{"compound": "Pb6SnO8", "space_group": "Fm-3m", "method": "HSE06 hybrid DFT", "cell volume [Å³]": 1083, "number of formula units Z": 4}
{"compound": "CsH3Cu2S2O10", "space_group": "C2/m, monoclinic", "method": "SevenNet-0 (machine-learned potential)", "cell volume (36 atoms) [Å³]": 490.2}
{"compound": "Zr8CrSi7O32", "space_group": "I-4, tetragonal", "method": "PBE0", "conventional cell volume [Å³]": 945.6, "number of atoms in the cell": 96}
{"compound": "Al2CaO4", "space_group": "P21, monoclinic", "method": "r2SCAN meta-GGA", "unit cell volume (28 atoms) [Å³]": 357.0}